DFT results

- Sn2HgBi2 [P4/mbm]: DFT (r2SCAN) unit cell volume 306.9 Å³, number of formula units Z 2
- VKCs2F6 [I4/mmm]: DFT-PBE unit cell volume (Z = 2) 389.4 Å³, volume per atom 19.47 Å³
- Ti3VB4CO [R3m]: DFT (r2SCAN) unit cell volume (hexagonal axes) 266.1 Å³, number of atoms in the cell 30
- 9R-MnBaO3: DFT-PBEsol (remark: not the ground state) unit cell volume (hexagonal axes) 570.0 Å³, number of formula units Z 9, volume per atom 12.67 Å³
- zincblende InAs: GFN1-xTB (tight binding) unit cell volume (Z = 4) 225.3 Å³
- GaLi2NaF6 [R3]: DFT (r2SCAN) unit cell volume (hexagonal axes, 30 atoms) 314.7 Å³, volume per atom 10.49 Å³
- Al3Ta2Ti4N3 [C2/c]: DFT (r2SCAN) unit cell volume 637.9 Å³, number of atoms in the cell 48
- Cu3Zr4 [P6/mmm]: DFT-PBE unit cell volume (Z = 1) 125.7 Å³